DFT results

## Co3PdMn4 [Im-3m]
r2SCAN results
lowest optical phonon at the zone centre (negative if imaginary): 146.6 cm⁻¹

## rock-salt HfC [Fm-3m]
BEEF-vdW results
isotropic shear modulus: 184 GPa
isotropic Young's modulus: 440 GPa
isotropic Poisson's ratio: 0.196
elastic constant C11: 517 GPa
elastic constant C12: 104 GPa
elastic constant C13: 104 GPa
experimental value: shear modulus 195 GPa (B1 NaCl, 298 K), Young's modulus 424 GPa (rock salt), Poisson's ratio 0.166 (NaCl type, 298 K, sample density 11.94 g/cm3, not fully dense), C11 500 GPa (B1 NaCl, 298 K), C12 114 GPa (B1 NaCl, 298 K)

## NbSc₇N₈ [Fm3̄m]
r2SCAN results
density: 4.82 g/cm³
energy above competing phases: 9 meV/atom
cohesive energy: 6.65 eV/atom
states at Fermi level: 0.14 per eV per atom

## Au₃Cs₈HBr₄ [R3̄m]
r²SCAN+rVV10 results
nearest neighbours (Cs–H): 3.43 Å
nearest neighbours (Cs–Au): 3.55 Å
nearest neighbours (Cs–Br): 3.56 Å

## Sn₂CdSe₂Te [P3m1], biaxial ε∥ = -3%, (0001) plane
HISS+SOC results
volume: 28 Å³ per atom

## Sr3AlGe3 [C2/m]
r2SCAN results
unscreened plasma energy of free electrons: 1.52 eV
least unscreened plasma energy over polarisations: 1.16 eV
lowest plasmon: 12.42 eV
sunlight absorbed by an opaque piece: 56 %
daylight through a 10 nm film: 28 %
width of hyperbolic range: 0.00 eV

## HgSnSe₂ [P3m1]
PET-OMAD-S (machine-learned potential) results
remark: doubtful: it includes the strain energy of another functional's geometry
energy of formation: -0.2 eV per atom

## Ba3SrIr2O9 [C2/c], neutral O vacancy, site 8f at 0.04 0.18 0.1, O-rich
r2SCAN results
unrelaxed formation energy: 3.65 eV

## Ni₉Hf₂Mg [R3̄m]
r2SCAN results
energy of formation: -0.3 eV per atom

## corundum-type V2O3 [R-3c]
RPBE results
isotropic shear modulus: 92.2 GPa
isotropic Young's modulus: 238 GPa
isotropic Poisson's ratio: 0.292
elastic constant C11: 283 GPa
elastic constant C12: 122 GPa
elastic constant C13: 149 GPa
experimental value: shear modulus 80.18 GPa (α-Al2O3 type (trigonal), single crystal, 273 K, Hill average, ultrasonic pulse), Poisson's ratio 0.294 (α-Al2O3 type (trigonal), single crystal, 298 K, Hill average, ultrasonic pulse), C11 216 GPa (trigonal, single crystal, 293 K, ultrasonic), C12 71 GPa (trigonal, single crystal, 293 K, ultrasonic), C13 148 GPa (trigonal, single crystal, 293 K, ultrasonic)

## 6H-perovskite MgBa₃Sb₂O₉
HSE06 results
electronic permittivity: 3.57
refractive index: 1.89
birefringence: 0.030
reflectance below the gap: 0.095
electronic polarisability: 23.7 Å³ per formula unit

## CuRhZr₂(111) surface [Fm3̄m]
r²SCAN+rVV10 results
surface energy: 2.0 J/m²